Simulation summary

At the DFT (r2SCAN) level, In(SeO3)F [P-1] (at 300 K) shows a 50% quantile of the κ$_L$-weighted phonon frequency distribution for a 100 nm grain size of 58 cm⁻¹ and a 90% quantile of the κ$_L$-weighted phonon frequency distribution for a 100 nm grain size of 203 cm⁻¹.
At the r2SCAN+U level, CaCo2F6 [P-31m] (at 300 K) shows a 50% quantile of the κ$_L$-weighted phonon frequency distribution for a 100 nm grain size of 92 cm⁻¹ and a 90% quantile of the κ$_L$-weighted phonon frequency distribution for a 100 nm grain size of 231 cm⁻¹.
According to DFT (r2SCAN), RhBa$_4$SbO$_8$ [No. 65] (temperature: 600 K) has a 50% quantile of the κ$_L$-weighted phonon frequency distribution for a 100 nm grain size of 62 cm⁻¹ and a 90% quantile of the κ$_L$-weighted phonon frequency distribution for a 100 nm grain size of 349 cm⁻¹.
At the DFT (r2SCAN) level, ZrScAgS$_4$ [No. 74] (temperature: 600 K) shows a 50% quantile of the κ$_L$-weighted phonon frequency distribution for a 100 nm grain size of 44 cm⁻¹ and a 90% quantile of the κ$_L$-weighted phonon frequency distribution for a 100 nm grain size of 178 cm⁻¹.
According to DFT (r2SCAN), WZnSr$_2$O$_6$ [No. 14] (temperature: 300 K) has a 50% quantile of the κ$_L$-weighted phonon frequency distribution for a 100 nm grain size of 78 cm⁻¹ and a 90% quantile of the κ$_L$-weighted phonon frequency distribution for a 100 nm grain size of 363 cm⁻¹.
At the r2SCAN+rVV10 level, IrGaS$_3$ [No. 11] (temperature: 600 K) shows a 50% quantile of the κ$_L$-weighted phonon frequency distribution for a 100 nm grain size of 70 cm⁻¹ and a 90% quantile of the κ$_L$-weighted phonon frequency distribution for a 100 nm grain size of 135 cm⁻¹.
According to DFT (r2SCAN), HgNaPO$_4$ [No. 63] (temperature: 300 K) has a 50% quantile of the κ$_L$-weighted phonon frequency distribution for a 100 nm grain size of 64 cm⁻¹.
According to DFT (r2SCAN), WYN$_3$ [No. 40] (temperature: 600 K) has a 50% quantile of the κ$_L$-weighted phonon frequency distribution for a 100 nm grain size of 82 cm⁻¹ and a 90% quantile of the κ$_L$-weighted phonon frequency distribution for a 100 nm grain size of 361 cm⁻¹.